Computed values

Calculations on C$_{13}$H$_{10}$Ag$_3$As$_2$NO$_5$ (P$\bar{1}$) with r2SCAN+rVV10 yield an exfoliation energy of 16.4 meV/Å², an exfoliation energy of 15 meV/atom, a layer ionisation energy of 4.25 eV, a layer electron affinity of 1.83 eV and a layer thickness between outermost nuclei of 16.25 Å.